| crystal | space group | case | theory | remark | energy of defect formation with the Fermi level at the gap centre [eV] |
|---|---|---|---|---|---|
| frankdicksonite (barium difluoride) | - | Li_i, under the most favorable growth conditions for the defect | r²SCAN with HSE06 band edges | further charges may be stable | -1.27 |
| C2H10As2N2O4 | C2/c | V_H, 8f position, fractional coordinates 0.15, 0.19, 0.95, with the compound's decomposition products as reservoirs | r²SCAN+rVV10 with HSE06 band edges | - | 0.89 |
| kotoite-type trimagnesium diborate | - | Si_B, under the most favorable growth conditions for the defect | r²SCAN with HSE06 band edges | - | 0.87 |
| In2Ag2TeSe3 | C2 | V_Te, under the most favorable growth conditions for the defect | r²SCAN+rVV10 with HSE06 band edges | further charges may be stable | 1.71 |
| Ca2AgBiS4 | Fmm2 | Ca on Ag's site, in the growth that favours it most | r²SCAN with HSE06 band edges | - | -0.09 |
| AlZn2CuS4 | I-42m | Cu_Zn, under the most favorable growth conditions for the defect | r²SCAN with HSE06 band edges | further charges may be stable | -0.26 |
| ZrLu2O5 | Cmcm | V_O, 8f position, fractional coordinates 0, 0.05, 0.62, synthesis conditions most favouring the defect | r²SCAN with HSE06 band edges | - | -0.01 |
| CdZnSe2 | P-4m2 | Cd on Zn's site, in the growth that favours it most | r²SCAN+rVV10 with HSE06 band edges | - | 0.00 |
| Mg2K2AsP | P4mm | O_P, under the most favorable growth conditions for the defect | r²SCAN+rVV10 with HSE06 band edges | - | 1.80 |
| Ge5Si11 | P1 | V_Ge, Wyckoff 1a (0.49, 0.43, 0.69), at the chemical potential limit that most favors the defect | r²SCAN with HSE06 band edges | - | 3.17 |
| magnesium metasilicate orthopyroxene | - | P_Si, 8c site (0.05, 0.73, 0.66), most favorable growth conditions for this defect | r²SCAN with HSE06 band edges | - | 0.22 |
| zirconium disulphide | R-3m | N_S, 6c site (0, 0, 0.21), most favorable growth conditions for this defect | r²SCAN+rVV10 with HSE06 band edges | - | 1.32 |